Calculated properties

1. strontium tin sulfide (SrSnS3) [Cmcm], at 300 K: DFT-r2SCAN upper cut-off frequency enclosing 50% of the integrated spectral thermal conductivity κ(ω) for 100 nm grains 68 cm^-1, upper cut-off frequency enclosing 90% of the integrated spectral thermal conductivity κ(ω) for 100 nm grains 162 cm^-1
2. CuHg2BS4 [I-4], at 300 K: DFT-r2SCAN upper cut-off frequency enclosing 50% of the integrated spectral thermal conductivity κ(ω) for 100 nm grains 40 cm^-1, upper cut-off frequency enclosing 90% of the integrated spectral thermal conductivity κ(ω) for 100 nm grains 183 cm^-1